First-principles data

Compound & Symmetry & Functional & Fröhlich scattering fraction for holes in the impurity-free crystal at 600 K [%] & Ratio of the maximum p-type power factor along the best axis to the worst-axis power factor at the same carrier concentration (AMSET, 600 K) & Peak thermoelectric power factor (PF) for holes along the most favorable axis calculated with AMSET at 600 K [μW/(cm K²)] & p-type conductivity at p = 10¹⁹ cm⁻³ and 600 K (AMSET) [S/cm] & Hole drift mobility μ computed using AMSET at a carrier density of 10¹⁹ cm⁻³ and 600 K [cm² V⁻¹ s⁻¹] \\
\hline
MgZnSi2P4 & I-4 & AMSET without the carriers' screening of phonons (r²SCAN's bands fitted to HSE06's, with spin-orbit coupling) & 90 & 1.1 & 27.7 & 43 & 27 \\
chalcopyrite CuAlS2 & I-42d & AMSET without the carriers' screening of phonons (r²SCAN's bands fitted to HSE06's, with spin-orbit coupling) & 98 & 1.1 & 14.7 & 8 & 5 \\